DFT results

InCo$_2$Ta$_2$Sb (space group I$\bar{4}$2d, #122) | r2SCAN shifted to the HSE06 gap | calculated optical absorption onset relative to E$_g$ 0.28 eV | direct optical absorption onset E$_{onset}$ at 10 μm⁻¹ 1.93 eV | α at 589 nm (direct transitions only) 15 per μm | maximum theoretical PV efficiency for a 0.5-micrometer-thick absorber (direct absorption only) 27.5 %